Computed values

Formula & Symmetry & System & Method & Remark & Result \\
\hline
LaBiOS2 & P4/nmm & electrons & r²SCAN with spin–orbit coupling & The undoped crystal's own electrons and holes change the coefficient by 10 μV/K or more up to 10¹⁸ per cm³ at 600 K and up to 10¹⁹ at 900 K, and the second set's often at heavier doping and lower temperature too. Those values hang on the gap, and on giving electrons and holes the same relaxation time. r2SCAN usually makes a gap too narrow. HSE06 gives these bands a gap of 0.68 eV & thermopower S with 1e+18 carriers/cm³ at 900 K -152 uV/K; thermopower S with 1e+19 carriers/cm³ at 900 K -269 uV/K; thermopower S with 1e+20 carriers/cm³ at 900 K -179 uV/K; thermopower S with 1e+21 carriers/cm³ at 900 K -61 uV/K \\
Hf3PN6 & Cmc2_1, #36 & CB electrons & HSE06 with spin–orbit coupling & - & thermopower S with 1e+18 carriers/cm³ at 900 K 10 uV/K; thermopower S with 1e+19 carriers/cm³ at 900 K 10 uV/K; thermopower S with 1e+20 carriers/cm³ at 900 K 11 uV/K; thermopower S with 1e+21 carriers/cm³ at 900 K 26 uV/K \\
La2Ti2O5S2 & I4/mmm, #139 & CB electrons & HSE06 with spin–orbit coupling & - & thermopower S with 1e+18 carriers/cm³ at 900 K -667 uV/K; thermopower S with 1e+19 carriers/cm³ at 900 K -469 uV/K; thermopower S with 1e+20 carriers/cm³ at 900 K -271 uV/K; thermopower S with 1e+21 carriers/cm³ at 900 K -90 uV/K \\
AgHgSbSe2 & P21/m & electrons & r²SCAN with spin–orbit coupling & The undoped crystal's own electrons and holes change the coefficient by 10 μV/K or more up to 10¹⁸ per cm³ at 300 K, up to 10¹⁹ at 600 K and up to 10²⁰ at 900 K, and the second set's often at heavier doping and lower temperature too. Those values hang on the gap, and on giving electrons and holes the same relaxation time. r2SCAN usually makes a gap too narrow. HSE06 gives these bands a gap of 0.33 eV & thermopower S with 1e+18 carriers/cm³ at 900 K -77 uV/K; thermopower S with 1e+19 carriers/cm³ at 900 K -111 uV/K; thermopower S with 1e+20 carriers/cm³ at 900 K -254 uV/K; thermopower S with 1e+21 carriers/cm³ at 900 K -125 uV/K \\
BaLa2PtO5 & P4/mbm & holes & HSE06 with spin–orbit coupling & - & thermopower S with 1e+18 carriers/cm³ at 900 K 801 uV/K; thermopower S with 1e+19 carriers/cm³ at 900 K 603 uV/K; thermopower S with 1e+20 carriers/cm³ at 900 K 405 uV/K; thermopower S with 1e+21 carriers/cm³ at 900 K 207 uV/K \\
Ga2GeSe & I-42d, #122 & CB electrons & r²SCAN with spin–orbit coupling & - & thermopower S with 1e+18 carriers/cm³ at 900 K -323 uV/K; thermopower S with 1e+19 carriers/cm³ at 900 K -195 uV/K; thermopower S with 1e+20 carriers/cm³ at 900 K -167 uV/K \\
RbPt2S3 & R-3m & holes & r²SCAN with spin–orbit coupling & The undoped crystal's own electrons and holes change the coefficient by 10 μV/K or more up to 10¹⁸ per cm³ at 900 K, and the second set's often at heavier doping and lower temperature too. Those values hang on the gap, and on giving electrons and holes the same relaxation time. r2SCAN usually makes a gap too narrow. HSE06 gives these bands a gap of 2.07 eV & thermopower S with 1e+18 carriers/cm³ at 900 K 590 uV/K; thermopower S with 1e+19 carriers/cm³ at 900 K 608 uV/K; thermopower S with 1e+20 carriers/cm³ at 900 K 412 uV/K; thermopower S with 1e+21 carriers/cm³ at 900 K 218 uV/K \\
In3GaO6 & R-3, #148 & CB electrons & r²SCAN with spin–orbit coupling & - & thermopower S with 1e+18 carriers/cm³ at 900 K -440 uV/K; thermopower S with 1e+19 carriers/cm³ at 900 K -248 uV/K; thermopower S with 1e+20 carriers/cm³ at 900 K -92 uV/K \\
2H-copper scandium oxide & P6_3/mmc, #194 & hole transport & HSE06 with spin–orbit coupling & - & thermopower S with 1e+18 carriers/cm³ at 900 K 878 uV/K; thermopower S with 1e+19 carriers/cm³ at 900 K 679 uV/K; thermopower S with 1e+20 carriers/cm³ at 900 K 481 uV/K; thermopower S with 1e+21 carriers/cm³ at 900 K 281 uV/K \\
In8As7P & F-43m & electrons & r²SCAN with spin–orbit coupling & The undoped crystal's own electrons and holes change the coefficient by 10 μV/K or more up to 10¹⁸ per cm³ at 600 K and up to 10¹⁸ at 900 K, and the second set's often at heavier doping and lower temperature too. Those values hang on the gap, and on giving electrons and holes the same relaxation time. r2SCAN usually makes a gap too narrow. HSE06 gives these bands a gap of 0.47 eV & thermopower S with 1e+18 carriers/cm³ at 900 K -106 uV/K; thermopower S with 1e+19 carriers/cm³ at 900 K -95 uV/K \\
Cs2LiVS4 & Fddd, #70 & hole transport & r²SCAN with spin–orbit coupling & - & thermopower S with 1e+18 carriers/cm³ at 900 K 772 uV/K; thermopower S with 1e+19 carriers/cm³ at 900 K 574 uV/K; thermopower S with 1e+20 carriers/cm³ at 900 K 376 uV/K; thermopower S with 1e+21 carriers/cm³ at 900 K 184 uV/K \\
benitoite-type BaSnSi3O9 & - & CB electrons & HSE06 with spin–orbit coupling & - & thermopower S with 1e+18 carriers/cm³ at 900 K -550 uV/K; thermopower S with 1e+19 carriers/cm³ at 900 K -353 uV/K; thermopower S with 1e+20 carriers/cm³ at 900 K -170 uV/K \\
CaRh2O4 & Fd-3m & holes & r²SCAN with spin–orbit coupling & The undoped crystal's own electrons and holes change the coefficient by 10 μV/K or more up to 10¹⁸ per cm³ at 900 K, and the second set's often at heavier doping and lower temperature too. Those values hang on the gap, and on giving electrons and holes the same relaxation time. r2SCAN usually makes a gap too narrow. HSE06 gives these bands a gap of 3.12 eV & thermopower S with 1e+18 carriers/cm³ at 900 K 806 uV/K; thermopower S with 1e+19 carriers/cm³ at 900 K 641 uV/K; thermopower S with 1e+20 carriers/cm³ at 900 K 443 uV/K; thermopower S with 1e+21 carriers/cm³ at 900 K 246 uV/K \\
BaP4Te2 & Pnma, #62 & hole transport & r²SCAN with spin–orbit coupling & The undoped crystal's own electrons and holes change the coefficient by 10 μV/K or more up to 10¹⁸ per cm³ at 900 K, and the second set's often at heavier doping and lower temperature too. Those values hang on the gap, and on giving electrons and holes the same relaxation time. r2SCAN usually makes a gap too narrow. HSE06 gives these bands a gap of 1.64 eV & thermopower S with 1e+18 carriers/cm³ at 900 K 675 uV/K; thermopower S with 1e+19 carriers/cm³ at 900 K 495 uV/K; thermopower S with 1e+20 carriers/cm³ at 900 K 298 uV/K; thermopower S with 1e+21 carriers/cm³ at 900 K 105 uV/K \\
Bi2O2(SeO4) & Ccce, #68 & CB electrons & HSE06 with spin–orbit coupling & - & thermopower S with 1e+18 carriers/cm³ at 900 K -580 uV/K; thermopower S with 1e+19 carriers/cm³ at 900 K -382 uV/K; thermopower S with 1e+20 carriers/cm³ at 900 K -195 uV/K; thermopower S with 1e+21 carriers/cm³ at 900 K -52 uV/K \\
orthorhombic perovskite potassium calcium fluoride & - & CB electrons & r²SCAN with spin–orbit coupling & - & thermopower S with 1e+18 carriers/cm³ at 900 K -563 uV/K; thermopower S with 1e+19 carriers/cm³ at 900 K -366 uV/K; thermopower S with 1e+20 carriers/cm³ at 900 K -179 uV/K \\
MgHfF6 & R-3, #148 & hole transport & r²SCAN with spin–orbit coupling & The holes are so heavy that they may hop rather than move in bands, which the calculation assumes & thermopower S with 1e+18 carriers/cm³ at 900 K 921 uV/K; thermopower S with 1e+19 carriers/cm³ at 900 K 723 uV/K; thermopower S with 1e+20 carriers/cm³ at 900 K 524 uV/K; thermopower S with 1e+21 carriers/cm³ at 900 K 326 uV/K \\
beta-potassium carbonate & C2/c, #15 & CB electrons & HSE06 with spin–orbit coupling & - & thermopower S with 1e+18 carriers/cm³ at 900 K -569 uV/K; thermopower S with 1e+19 carriers/cm³ at 900 K -372 uV/K; thermopower S with 1e+20 carriers/cm³ at 900 K -184 uV/K \\
CaGa2TeO6 & C2/c, #15 & hole transport & r²SCAN with spin–orbit coupling & - & thermopower S with 1e+18 carriers/cm³ at 900 K 825 uV/K; thermopower S with 1e+19 carriers/cm³ at 900 K 627 uV/K; thermopower S with 1e+20 carriers/cm³ at 900 K 428 uV/K; thermopower S with 1e+21 carriers/cm³ at 900 K 227 uV/K \\
InAlS3 & Cmc2_1, #36 & hole transport & HSE06 with spin–orbit coupling & - & thermopower S with 1e+18 carriers/cm³ at 900 K 809 uV/K; thermopower S with 1e+19 carriers/cm³ at 900 K 611 uV/K; thermopower S with 1e+20 carriers/cm³ at 900 K 413 uV/K; thermopower S with 1e+21 carriers/cm³ at 900 K 223 uV/K \\
HgZnO2 & R-3m, #166 & CB electrons & HSE06 with spin–orbit coupling & - & thermopower S with 1e+18 carriers/cm³ at 900 K -649 uV/K; thermopower S with 1e+19 carriers/cm³ at 900 K -453 uV/K; thermopower S with 1e+20 carriers/cm³ at 900 K -274 uV/K; thermopower S with 1e+21 carriers/cm³ at 900 K -120 uV/K \\
LiSrSbS3 & P2_1/c, #14 & CB electrons & HSE06 with spin–orbit coupling & - & thermopower S with 1e+18 carriers/cm³ at 900 K -566 uV/K; thermopower S with 1e+19 carriers/cm³ at 900 K -369 uV/K; thermopower S with 1e+20 carriers/cm³ at 900 K -186 uV/K; thermopower S with 1e+21 carriers/cm³ at 900 K -65 uV/K \\
yttrium(III) selenide & Fddd, #70 & CB electrons & HSE06 with spin–orbit coupling & - & thermopower S with 1e+18 carriers/cm³ at 900 K -635 uV/K; thermopower S with 1e+19 carriers/cm³ at 900 K -437 uV/K; thermopower S with 1e+20 carriers/cm³ at 900 K -244 uV/K; thermopower S with 1e+21 carriers/cm³ at 900 K -82 uV/K \\
AgSbTeO6 & P-31c, #163 & CB electrons & r²SCAN with spin–orbit coupling & The undoped crystal's own electrons and holes change the coefficient by 10 μV/K or more up to 10¹⁸ per cm³ at 600 K and up to 10¹⁹ at 900 K, and the second set's often at heavier doping and lower temperature too. Those values hang on the gap, and on giving electrons and holes the same relaxation time. r2SCAN usually makes a gap too narrow. HSE06 gives these bands a gap of 1.85 eV & thermopower S with 1e+18 carriers/cm³ at 900 K -273 uV/K; thermopower S with 1e+19 carriers/cm³ at 900 K -278 uV/K; thermopower S with 1e+20 carriers/cm³ at 900 K -132 uV/K \\